Calculated properties

Formula & Symmetry & Method & Result \\
\hline
Zn2PBr & I-42d & r²SCAN+rVV10 & cell volume V 368.5 Å³; number of formula units Z 4 \\
Pu4PI5 & C2/m & r²SCAN+rVV10 & unit-cell volume (20 atoms) 696.4 Å³ \\
Hf3Se2S7 & P-1 & HSE06+D3 & cell volume V (Z = 2) 483.1 Å³ \\
LiSrH2F & P4mm & r2SCAN & volume of the unit cell 165.3 Å³; number of formula units Z 3 \\
CdPb2O2Cl2 & C2/m & r²SCAN+rVV10 & cell volume (14 atoms) 300.7 Å³ \\
MgSc3N & Cmmm & BEEF-vdW & volume of the unit cell (20 atoms) 374.8 Å³ \\
lutetium monosulfide & F-43m & PBE+D3(BJ) & cell volume V (Z = 4) 205.8 Å³; volume per atom 25.73 Å³ \\
titanium & Im-3m & GFN1-xTB (tight binding) & unit cell volume (2 atoms) 35.46 Å³ \\
ErRh2PtB & P4/mmm & r2SCAN & cell volume 74.16 Å³; number of formula units Z 1 \\
In3Al4Sb7 & R3m & r²SCAN+D3(BJ)-ATM & conventional cell volume (hexagonal axes, 42 atoms) 1320 Å³ \\
titanium monosulfide & P-6m2 & r2SCAN & cell volume V (2 atoms) 29.73 Å³; volume per atom 14.86 Å³ \\
Mg2AgAuSb2 & P-4m2 & LDA & unit-cell volume (Z = 1) 130.7 Å³ \\
CaMg2Hg3O6 & C2/m & MACE-MPA-0 (machine-learned potential) & unit cell volume (Z = 2) 363.9 Å³ \\
Ca2Ga3Al & P3m1 & r2SCAN & unit cell volume 128.0 Å³; number of formula units Z 1 \\
Fe2W3O12 & Pbcn & r²SCAN+U & cell volume V 1141 Å³; number of atoms in the cell 68 \\
TiAg & P4/mmm & r2SCAN & cell volume V (Z = 3) 103.1 Å³; volume per atom 17.18 Å³ \\
pseudobrookite-type magnesium dititanate & - & PBE & unit cell volume 372.7 Å³; number of formula units Z 4 \\
titanium nitride & - & PBE & volume of the unit cell 77.20 Å³; number of atoms in the cell 8; volume per atom 9.651 Å³ \\
NH4CuPO4·H2O & Pmn21 & r²SCAN+U+rVV10 & cell volume 231.3 Å³; number of formula units Z 2 \\
PtGe4S4 & I-4 & r2SCAN & cell volume V (Z = 2) 428.2 Å³ \\
LaCuSeTe & R-3m & GAM & unit cell volume (hexagonal axes) 715.1 Å³; number of formula units Z 6 \\
SrCa3Pb2Sn2O12 & P1 & HSE06 & cell volume V 263.6 Å³; number of formula units Z 1 \\
La3Mg4Lu & P4/mmm & r2SCAN & unit cell volume (8 atoms) 239.3 Å³; volume per atom 29.91 Å³ \\
post-perovskite sodium nickel fluoride & - & r²SCAN+rVV10 & unit cell volume 215.6 Å³; number of atoms in the cell 20 \\